Computed values

With BEEF-vdW, we obtain for PbZr3Sr4O12 (space group No. 229) a G_Hill of 79.21 GPa, an E_VRH of 199.2 GPa, a single-crystal elastic constant C11 of 271.0 GPa, a single-crystal elastic constant C12 of 70.04 GPa and a single-crystal elastic constant C44 of 67.52 GPa. Calculations on a (110)-oriented surface of Nb2Sr2O7 (space group No. 12) (11.2-Å-thick slab) with hybrid DFT (HSE06) yield an average nearest-neighbour interatomic distance of 1.945 Å, a vertical distance between the film's topmost and bottommost nuclei of 10.13 Å and a closest atom–atom distance of 1.801 Å. With DFT (r2SCAN), we obtain for Ta5Sb (space group No. 10) a shortest interatomic distance involving Ta of 2.846 Å. With hybrid DFT (HSE06), we obtain for F-43m AlP(110) on Fd-3m Ge(110), fit 3 (remark: this method missed its lab check) a valence-band edge of AlP above that of Ge of -1.77 eV and a conduction-band edge of AlP above that of Ge of -0.22 eV. Calculations on Y4Sb3Te5 (space group No. 111) with r²SCAN+rVV10 yield an E_form of -1.33 eV/atom. Calculations on Y6RhP2Se3 (space group C2/m) with DFT (r2SCAN) yield a ħω_p of 2.18 eV, a root mean square (RMS) electron velocity on the Fermi surface of 3.06 ×10⁵ m/s, a bulk resistivity × electron mean free path of 35.7 ×10⁻¹⁶ Ω m², a smallest principal plasma frequency of 1.67 eV, a maximum plasma energy ħω_p of 2.54 eV and a ρ × λ (best axis) of 28.7 ×10⁻¹⁶ Ω m². Calculations on Ta2ZrSi2 (space group No. 127) with r²SCAN-L yield an electronic DOS in a window of about ±0.2 eV centered on the Fermi energy of 0.231 states/eV per atom. With optPBE-vdW, we obtain for Co3Zn (space group R-3m) an E_form of 0.04 eV/atom. With r²SCAN, of the electrons alone, at long wavelengths, we obtain for InGeTe3 (space group No. 162) a birefringence Δn of 0.896 and an index of refraction (n) of 3.269. Calculations on Si2GeGa (space group No. 8) with LAK (remark: doubtful) yield a ⟨vF⟩ of 8.744 10⁵ m/s. With r²SCAN+SOC, we obtain for p-type conduction in ordered ZnTe0.5Se0.5 (space group No. 122) a thermoelectric power at 600 K and a carrier density of 1e+18 cm⁻³ of 579 μV/K, a thermoelectric power at 600 K and a carrier density of 1e+19 cm⁻³ of 383 μV/K, a thermoelectric power at 600 K and a carrier density of 1e+20 cm⁻³ of 200 μV/K and a thermoelectric power at 600 K and a carrier density of 1e+21 cm⁻³ of 73 μV/K. Calculations on hibonite (Al12CaO19) with DFT (r2SCAN) yield a ΔE_hull of 3 meV per atom, a crystal binding energy relative to isolated atoms of 6.41 eV/atom and a crystallographic density Dx of 3.79 g cm⁻³. In the lab, it shows a density of 3.69 g/cm³ (hibonite).